Calculations on trigonal Hf2TiC2N (P3m1, trigonal) with PET-MAD-S 1.6 (machine-learned potential) yield a cell volume of 68.95 Å³ and a number of atoms in the cell of 6.
With r²SCAN+U+rVV10, we obtain for triclinic manganese gold bromide MnAuBr4 (P-1, triclinic) a unit cell volume of 336.4 Å³, a number of formula units Z of 2 and a volume per atom of 28.03 Å³.
Calculations on BaTeS3 (Pnma) with DFT (PBE) yield a unit cell volume of 584.0 Å³ and a number of atoms in the cell of 20.
With DFT (r2SCAN), we obtain for triclinic zirconium molybdenum tungsten oxide Zr2Mo3WO16 (P1, triclinic) a unit cell volume (22 atoms) of 287.4 Å³.
Calculations on Cs5Co2F12 (P4/m) with r²SCAN+U yield a unit cell volume of 379.8 Å³ and a number of atoms in the cell of 19.
With r²SCAN+rVV10, we obtain for monoclinic KOH·4H2O (P2_1/c, monoclinic) a volume of the unit cell (Z = 4) of 524.4 Å³ and a volume per atom of 8.740 Å³.
With DFT (r2SCAN), we obtain for Ni2IrSb (P4/mmm) a cell volume of 54.56 Å³ and a number of atoms in the cell of 4.
With DFT (r2SCAN), we obtain for orthorhombic strontium gold silicide Sr3Au4Si4 (Immm, orthorhombic) a unit cell volume of 489.7 Å³, a number of atoms in the cell of 22 and a volume per atom of 22.26 Å³.
Calculations on rhombohedral Mg-Sc-Pd-Ga compound MgScPd4Ga2 (R-3m, rhombohedral) with DFT (r2SCAN) yield a volume of the conventional unit cell (hexagonal axes) of 370.1 Å³, a number of formula units Z of 3 and a volume per atom of 15.42 Å³.
With DFT (r2SCAN), we obtain for gamma2-CoZn13 a volume of the unit cell of 386.7 Å³ and a number of atoms in the cell of 28.
With PET-OMAD-S (machine-learned potential), we obtain for L12 Cu3Al (Pm-3m) a cell volume of 47.82 Å³ and a number of atoms in the cell of 4.
Calculations on orthorhombic KAg2PSe4 (I222, orthorhombic) with DFT (PBEsol) yield a unit cell volume (Z = 2) of 402.0 Å³ and a volume per atom of 25.13 Å³.